First-principles data

r2SCAN predicts that a-HfO2 with a crystalline HfTa metal gate, with 7 interfacial O atoms per nm² (remark: a learned potential made the glass; this method failed its lab check) has a gate electrode EWF of 3.746 eV.

r²SCAN+rVV10 predicts that CuSbF5 in C2/c has a volume of 14.1 Å3/atom.

r²SCAN, against HSE06's band edges predicts that In_Ti in TiSi2O6 in C2/c, no. 15 has an acceptor energy level E_A measured from the top of the valence band of 1.80 eV and a depth of the deepest CTL from the closest band edge of 1.80 eV.

r2SCAN predicts that InCuPdHf in F-43m, no. 216 has a cell parameter a of 6.453 Å, a mass density of 11.45 g/cc and an average nearest-neighbour interatomic distance of 2.794 Å.

HSE06 predicts that Al7N2P2As3 in Cm has a volume of 17.8 Å3/atom.

r²SCAN shifted to the HSE06 gap gives MgSe2O7 in P-1 a real part of the refractive index at 589 nm with the electric field 49° off the b axis of 1.67, a refractive index at 589 nm for light polarized at 35° to a of 1.68 and a n at 589 nm along the indicatrix axis 37° from the crystallographic c axis of 1.69.

r²SCAN + spin-orbit coupling gives electrons in L12 TaIr3 in Pm-3m (remark: The undoped crystal's own electrons and holes change the coefficient by 10 μV/K or more up to 10²¹ per cm³ at 300 K, up to 10²¹ at 600 K and up to 10²¹ at 900 K, and the second set's often at heavier doping and lower temperature too. Those values hang on the overlap, and on giving electrons and holes the same relaxation time) a highest power factor normalised by the relaxation time at room temperature of 0.061 ×10¹⁰ W/(m K² s), a highest power factor normalised by the relaxation time at 600 K of 0.12 ×10¹⁰ W/(m K² s) and a highest power factor normalised by the relaxation time at 900 K of 0.16 ×10¹⁰ W/(m K² s).

r²SCAN+SOC gives Pu (110) in Fddd, no. 70 (slab thickness = 10.3 Å) an average DOS within approximately ±0.2 eV of the Fermi level of 2.061 states/eV per atom.

r2SCAN predicts that RhInBa2O6 in Fm-3m, no. 225 has an elastic stiffness C11 of 269 GPa, an elastic stiffness C12 of 94.7 GPa and an elastic stiffness C44 of 76.1 GPa.

PBEsol+DMFT at 600 K with a fixed double counting predicts that Au2PdV2 in Immm, no. 71 (double counting: fixed, bands: pbesol, kelvin: 600) has a proportion of states on the magnetic ions at the poorer edge of the DMFT band gap, defined as 0 if the gap is absent or set by a broad band of 0.00 %.

HSE06 gives ZnCuRb2F6 in P4/mmm, no. 123 a maximum absolute local magnetic moment on Cu (atomic-sphere integration) of 0.86 μ_B.

r²SCAN+rVV10 predicts that a film of rhombohedral BaSnF6(11-20) on cubic GeTe(111) has a W_sep of 0.22 J m⁻², a minimum distance across the interface d_min of 2.76 Å and a potential step due to the interface dipole of 0.00 eV.